compound  space group  system  theory  result
A-La2O3  -  Ge_La–O_i complex  HSE06  metastable trap level Et − Ev (0/+) 2.15 eV; metastable trap depth Ec − Et (0/+) 3.16 eV; metastable trap level Et − Ev (-/0) 1.21 eV; metastable trap depth Ec − Et (-/0) 4.09 eV; metastable trap level Et − Ev (2-/-) 4.62 eV; metastable trap depth Ec − Et (2-/-) 0.69 eV
CaIrCoSi2  I-4m2  -  r²SCAN  density of states within about 0.2 eV of the Fermi energy 0.303 states/eV per atom; polarization-averaged intraband plasma energy 4.304 eV; ωp (basal plane) 3.901 eV; c-axis Drude plasma frequency 5.013 eV; ρ × λ (directional average) 16.66 10⁻¹⁶ Ω m²; ab-plane ρ × λ 19.44 10⁻¹⁶ Ω m²